Computed values

Task: estimate the DFT (r2SCAN) result for the (100) face of SrP3 in C2/m (terminated by P over 2 P).
Answer: work function 4.38 eV

Q: What does ωB97X give for Ag2SiS3 in P21/c?
A: The theoretical smallest direct gap is 7.512 eV.

Q: What does r2SCAN+rVV10 give for BaSrPdAl in R3m?
A: The colour CIELAB (L*) is 82, the colour CIELAB (a*) is -1, the colour CIELAB (b*) is 7 and the colour CIELAB (C*) is 7.

Q: What does MGGAC give for Mg2Y3Sn in P-3m1 ((0001) biaxial strain, ε = -1.2%)?
A: The density of states within about 0.2 eV of the Fermi level is 0.467 states/eV per atom.

Q: What does DFT (r2SCAN) give for AgZn8Ga2 in C2/m (remark: metallic, and in good metals electrons carry most of the heat)?
A: The bulk over shear modulus is 3.48, the longitudinal sound speed is 3.78 km/s, the transverse sound speed is 1.73 km/s, the mean sound speed is 1.94 km/s, the Debye temperature is 233 K and the minimum lattice thermal conductivity is 0.65 W/(m K).

Task: estimate the r2SCAN+U result for Ni2O(SO4) in C2/m.
Answer: bulk modulus 77 GPa

Q: What does DFT (r2SCAN) give for Cd5OS4 in I-4m2?
A: The electron Frohlich coupling is 0.525, the electron polaron binding is 21 meV, the electron polaron mass is 0.16 m_e and the mean longitudinal polar phonon is 39 meV.

Q: What does DD-RSH-CAM give for the Zr(i) defect in Sr2ZrO4 in Pbam (remark: further charges may be stable)?
A: The transition level above valence band (+3/+2) is 4.19 eV, the transition level below conduction band (+3/+2) is 2.36 eV, the transition level above valence band (+2/+1) is 4.86 eV and the transition level below conduction band (+2/+1) is 1.69 eV.